r²SCAN run on Al1 La3 Zn2 (P4/mmm) finished: conventional cell volume = 161.2 Å³, number of formula units Z = 1